Computed values

We ran r2SCAN+rVV10 on C₁₆H₂₀MnN₈O₆ in P-1 (remark: without LO-TO splitting) and found that its highest-frequency Γ mode without LO–TO splitting is 3359 cm^-1.